Crystal  Space group  Theory  Phonon contribution to the entropy (T = 50 K) [J/(mol K)]  Phonon contribution to the entropy (T = 100 K) [J/(mol K)]  Phonon contribution to the entropy (T = 200 K) [J/(mol K)]  Phonon contribution to the entropy (T = 298 K) [J/(mol K)]  Phonon contribution to the entropy (T = 600 K) [J/(mol K)]  Phonon contribution to the entropy (T = 1000 K) [J/(mol K)]
C2H6N4O  P21/c  r2SCAN+rVV10  16  47  104  153  270  385